According to r2SCAN, RhCu$_5$ (R32, rhombohedral) has a cell volume V (hexagonal axes) of 215.3 Å³ and a number of formula units Z of 3.
According to RPBE, CuPt-ordered Ga$_2$PAs (R3m, rhombohedral) has a cell volume V (hexagonal axes) of 278.3 Å³ and a number of atoms in the cell of 12.
According to r2SCAN, In2AuSb3 (P-3m1) has a cell volume V (Z = 1) of 159.9 Å³.
According to r2SCAN, SrMgGe$_2$ (Pnma, orthorhombic) has a cell volume V (Z = 4) of 383.7 Å³.
At the r2SCAN level, Al$_4$O$_3$N$_2$ (Cc, monoclinic) shows a cell volume V (36 atoms) of 409.7 Å³.
According to PBEsol, SrTe$_3$ (P4/mbm, tetragonal) has a cell volume V (Z = 2) of 248.6 Å³.
According to vdW-DF-cx, SnSi$_2$O$_6$ (C2, monoclinic) has a cell volume V of 240.7 Å³ and a number of atoms in the cell of 18.
According to r2SCAN+rVV10, Cs$_2$Te (dicesium telluride) (P4$_2$/mnm, tetragonal) has a cell volume V (6 atoms) of 423.2 Å³.
According to PET-OMat-S+D3(BJ) (machine-learned potential), δ-GaSe (P63mc) has a cell volume V (Z = 8) of 392.6 Å³.
At the r2SCAN level, Rh8Ag (I4/mmm) shows a cell volume V of 259.0 Å³ and a number of formula units Z of 2.
At the r2SCAN level, Sr$_5$PbIr$_4$O$_{18}$ (P1, triclinic) shows a cell volume V of 822.6 Å³ and a number of atoms in the cell of 56.
According to PBEsol, Ca$_2$Os$_2$Si$_2$C (C2/m, monoclinic) has a cell volume V of 238.6 Å³ and a number of formula units Z of 2.
According to PBEsol, Zn2SiGeP4 (Pm) has a cell volume V (8 atoms) of 154.8 Å³.
According to r2SCANh, spinel tritin tetranitride (Fd-3m, cubic) has a cell volume V (56 atoms) of 729.1 Å³.
At the r2SCAN+U level, PbBiMnO4 (P21/c) shows a cell volume V of 452.2 Å³, a number of atoms in the cell of 28 and a volume per atom of 16.15 Å³.
According to MACE-MPA-0 (machine-learned potential), SrCa$_2$CuSi$_2$O$_8$ (P-3m1, trigonal) has a cell volume V of 174.3 Å³ and a number of atoms in the cell of 14.
According to r2SCAN, Cr$_3$FeAs$_4$ (P2/m, monoclinic) has a cell volume V of 133.1 Å³, a number of formula units Z of 1 and a volume per atom of 16.64 Å³.
According to PBEsol, AlGa$_3$P$_2$As$_2$ (Pm, monoclinic) has a cell volume V of 171.3 Å³ and a number of atoms in the cell of 8.
At the r2SCAN+SOC level, TaZn$_2$ (Fd-3m, cubic) shows a cell volume V of 348.6 Å³ and a number of formula units Z of 8.
At the PET-OMat-S (machine-learned potential) level, Co$_5$Ni$_3$SiGe$_3$ (P3m1, trigonal) shows a cell volume V (Z = 1) of 138.3 Å³ and a volume per atom of 11.52 Å³.
According to PBEsol, In$_2$Ge$_2$S$_7$ (Fd-3m, cubic) has a cell volume V (Z = 8) of 1786 Å³ and a volume per atom of 20.29 Å³.
According to SevenNet-0 (machine-learned potential), ScCoZn (Imma, orthorhombic) has a cell volume V of 181.2 Å³ and a number of formula units Z of 4.
At the PET-MAD-S 1.6 (machine-learned potential) level, Hg$_2$AsI (R3m, rhombohedral) shows a cell volume V (hexagonal axes, 12 atoms) of 411.4 Å³.
At the PET-MAD-S 1.6 (machine-learned potential) level, GaAl$_3$Sb$_4$ (P-4m2, tetragonal) shows a cell volume V of 235.2 Å³, a number of formula units Z of 1 and a volume per atom of 29.40 Å³.
At the r2SCAN level, Nb5Tc4Ir (P4/mmm) shows a cell volume V of 160.6 Å³ and a number of formula units Z of 1.
At the AM05 level, Cu$_2$ZnSnS$_3$Se (P1, triclinic) shows a cell volume V (8 atoms) of 163.8 Å³.
According to SevenNet-l3i5 (machine-learned potential), In$_3$Al$_2$GaZn$_3$O$_{12}$ (Cm, monoclinic) has a cell volume V of 495.9 Å³ and a number of formula units Z of 2.
According to MACE-MPA-0 (machine-learned potential), antiperovskite tetrairon mononitride has a cell volume V of 53.88 Å³, a number of atoms in the cell of 5 and a volume per atom of 10.78 Å³.
At the rVV10 level, SrGe$_2$Cl$_6$ (C2/m, monoclinic) shows a cell volume V (Z = 2) of 482.5 Å³ and a volume per atom of 26.81 Å³.
According to HSEsol, Fe$_5$Ir$_7$ (Cmmm, orthorhombic) (remark: not the ground state) has a cell volume V (Z = 2) of 321.8 Å³ and a volume per atom of 13.41 Å³.
According to r2SCAN, TiCo$_2$Ni (I-4m2, tetragonal) (remark: doubtful) has a cell volume V of 93.61 Å³, a number of atoms in the cell of 8 and a volume per atom of 11.70 Å³.
According to r2SCAN+U, Ca$_2$FeAlO$_5$ (C4AF) (P2$_1$/m, monoclinic) has a cell volume V of 428.0 Å³, a number of atoms in the cell of 36 and a volume per atom of 11.89 Å³.